With r2SCAN+rVV10, we obtain for YBiSe$_3$ in P2$_1$/m (at 300 K) a grain-interior phonon thermal conductivity parallel to a at 100 nm grain size of 0.77 W/(m K), a b-axis lattice thermal conductivity of a single 100 nm grain of 1.9 W/(m K) and a lattice contribution to the thermal conductivity along c within one grain of size 100 nm of 0.72 W/(m K).
With r2SCAN+rVV10 with HSE06 band edges, we obtain for P-43m Cu3TaS4(110) on Pnna BiTaO4(010) a VBM of Cu$_3$TaS$_4$ relative to BiTaO$_4$ of 1.82 eV.
Calculations on HfSc$_3$Co$_2$ in Fmm2 with SevenNet-0 (machine-learned potential) yield an enthalpy of formation of -0.29 eV atom⁻¹.
Calculations on a nickel vacancy in Ni$_2$Sc$_2$O$_7$ in Fd-3m (in equilibrium with the phases into which the crystal would decompose) with r2SCAN with HSE06 band edges yield a defect formation energy at the valence band maximum (q = -4) of 12.57 eV.